monoclinic AlGa3N4(010) [wurtzite (11-20)] on top of tetragonal AlGaAs2(100) [zincblende (110)] by r²SCAN+rVV10 with HSE06 band edges => valence offset (film less substrate) -1.62 eV, conduction offset (film less substrate) 0.36 eV
tetragonal HgCdTe2(100) [zincblende (110)] on top of tetragonal BaS3(001) by r²SCAN+rVV10 with HSE06 band edges => valence offset (film less substrate) 1.46 eV, conduction offset (film less substrate) -0.556 eV
SiC(110) [F-43m] on top of rhombohedral Ba2BiSbO6(10-14) by r²SCAN+rVV10 with HSE06 band edges => valence offset (film less substrate) -0.0144 eV, conduction offset (film less substrate) -0.492 eV
Fm-3m CaS(100) on P41212 SiO2(001) by r²SCAN+rVV10 with HSE06 band edges => valence offset (film less substrate) 3.09 eV, conduction offset (film less substrate) -1.07 eV
rhombohedral KBiS2(11-20) on top of rhombohedral KLaTe2(10-11) by r²SCAN+rVV10 with HSE06 band edges => valence offset (film less substrate) -0.90 eV
orthorhombic Ta3N5(001) on top of cubic BaO(100) by r²SCAN+rVV10 with HSE06 band edges => valence offset (film less substrate) 1.05 eV, conduction offset (film less substrate) 0.0580 eV
tetragonal AgInS2(110) on top of tetragonal InGaP2(100) [zincblende (110)] by r²SCAN+rVV10 with dielectric-dependent hybrid r²SCAN band edges (remark: not checked against measurements) => valence offset (film less substrate) -0.62 eV, conduction offset (film less substrate) -0.76 eV
tetragonal AgIn5Se8(001) on top of cubic AlAs(110) by r²SCAN+rVV10 with HSE06 band edges => valence offset (film less substrate) 0.271 eV, conduction offset (film less substrate) -0.528 eV
Pmc21 ScAlN2(110) [wurtzite (10-10)] on F-43m AlP(110) by r²SCAN+rVV10 with HSE06 band edges => valence offset (film less substrate) -1.20 eV, conduction offset (film less substrate) 0.75 eV
hexagonal SrAs(10-10) on top of tetragonal SrZnF4(101) by r²SCAN+rVV10 with HSE06 band edges => valence offset (film less substrate) 5.68 eV, conduction offset (film less substrate) -1.40 eV
orthorhombic SrHfO3(001) on top of orthorhombic P(010) by r²SCAN+rVV10 with HSE06 band edges => valence offset (film less substrate) -2.79 eV, conduction offset (film less substrate) 2.56 eV
tetragonal HfO2(001) on top of cubic SrZrO3(100), lattice match 2 by r²SCAN+rVV10 with HSE06 band edges => valence offset (film less substrate) -1.09 eV, conduction offset (film less substrate) 0.369 eV
R-3m RbErO2(10-14) on Pnma SnS(100) by r²SCAN+rVV10 with HSE06 band edges (remark: 4f levels left out) => valence offset (film less substrate) -2.11 eV, conduction offset (film less substrate) 1.75 eV
R-3m Ba3P2O8(0001) on P-4m2 AlGaAs2(100) [zincblende (110)] by r²SCAN+rVV10 with HSE06 band edges => valence offset (film less substrate) -0.47 eV, conduction offset (film less substrate) 4.84 eV
rhombohedral RbTbS2(10-14) on top of cubic CdS(110) by r²SCAN+rVV10 with HSE06 band edges (remark: 4f levels left out) => valence offset (film less substrate) -0.0146 eV, conduction offset (film less substrate) 1.00 eV
rhombohedral LaAlO3(10-14) on top of tetragonal CdZnTe2(100) [zincblende (110)] by r²SCAN+rVV10 with HSE06 band edges => valence offset (film less substrate) -2.91 eV, conduction offset (film less substrate) 0.81 eV